Computed values

With r2SCAN, we obtain for the point defect Cu_Ti in titania-II (space group Pbcn) (12.5% Cu) a total spin magnetic moment of the cell of 1 μB and a maximum site-projected spin moment of 0.525 μB.
Calculations on Ru7Ir (space group Fm-3m) with SevenNet-0 (machine-learned potential) yield an average volume per atom of 14.0 A^3/atom.